1. HgZnBeTe₃ (Imm2): r2SCAN+rVV10 magnetic moment 0.00 μB/formula unit
2. Cs4MgI6 (R-3c): r2SCAN meta-GGA total spin moment 0.00 μB/formula unit
3. RuAgCo (Pmm2): r2SCAN-L (remark: another spin order may be lower) total spin moment 2.08 μB per formula unit
4. Al₂₆Ti₆O₄₃ (R3̄): r2SCAN meta-GGA total spin moment per formula unit 0.00 μB
5. TiTaB (Fmmm): r2SCAN meta-GGA magnetic moment 0.00 μB per formula unit
6. NaErO₂ (R3̄m): r2SCAN meta-GGA (remark: 4f moments left out) net magnetic moment per formula unit 0.00 μB
7. CoFeAs (P4/nmm): SCAN magnetic moment per formula unit 2.57 μB
8. Gd₂Ge₂O₇ (C2/m): r2SCAN meta-GGA (remark: other calculations of this phase find no net moment) magnetic moment 14.00 μB per formula unit